SCAN+rVV10 run on As₃Au₂Ba₃Pt (space group R32) finished: unit cell volume (hexagonal axes, 27 atoms) = 711.7 Å³, volume per atom = 26.36 Å³